DFT results

NdVO3 (Pm-3m) was studied in TPSS (remark: doubtful), where its cell volume V equals 57.37 Å³, its number of formula units Z equals 1 and its volume per atom equals 11.47 Å³.

Within DFT (PBE), ScNbBO (Cmcm, orthorhombic) is found to have a conventional cell volume (16 atoms) of 184.0 Å³.